{"formula": "K₂ZrH₆", "sg": "Ama2, #40", "xc": "r2SCAN", "elastic constant (C11) [GPa]": 103, "elastic constant (C12) [GPa]": 20.0, "elastic constant (C13) [GPa]": 13.7, "elastic constant (C22) [GPa]": 55.9, "elastic constant (C23) [GPa]": 19.2, "elastic constant (C33) [GPa]": 60.8}
{"formula": "NiAgCu6", "sg": "Pmm2", "case": "+2% biaxial strain in the (010) plane", "xc": "HSE06", "calculated band gap [eV]": 0.0}
{"formula": "CuAlSeS", "sg": "I2₁2₁2₁, #24", "case": "substitutional Si impurity at the Al site, in the growth that favours it most", "xc": "r2SCAN with HSE06 band edges", "remark": "further charges may be stable", "formation energy with Fermi level in mid gap [eV]": 0.92}
{"formula": "quadruple perovskite PrCu₃Fe₄O₁₂", "xc": "r2SCAN+U", "vibrational free energy (50 K) [meV/atom]": 67, "vibrational free energy (100 K) [meV/atom]": 66, "vibrational free energy (200 K) [meV/atom]": 59, "vibrational free energy (298 K) [meV/atom]": 45, "vibrational free energy (600 K) [meV/atom]": -35, "vibrational free energy (1000 K) [meV/atom]": -197}